Computed values

crystal  symmetry  system  method  result
RbNiO₆I  P312  at p = 6 GPa  HSE06+BSE  strong-absorption onset (α = 10 μm⁻¹) 2.680 eV
H4MnO2F2  C2/m  on the lattice of H4CuO2F2  HSE  strong-absorption onset (α = 10 μm⁻¹) 8.690 eV; reflectance at 589 nm 3.745 %; refractive index at a wavelength of 589 nm 1.480; k (589 nm) 0.000; refractive index at a wavelength of 193 nm 1.579; k (193 nm) 0.024
Pb5ZnS3Te3  P3m1  -  evGW0@r2SCAN  strong-absorption onset (α = 10 μm⁻¹) 1.770 eV; reflectance at 589 nm 49.11 %; refractive index at a wavelength of 589 nm 5.359; k (589 nm) 1.299; refractive index at a wavelength of 193 nm 1.179; k (193 nm) 1.832
Rb₂SnH₅F  I4mm  -  DD-r2SCANH  strong-absorption onset (α = 10 μm⁻¹) 6.992 eV; reflectance at 589 nm 5.385 %; refractive index at a wavelength of 589 nm 1.604; k (589 nm) 0.000; refractive index at a wavelength of 193 nm 1.912; k (193 nm) 0.064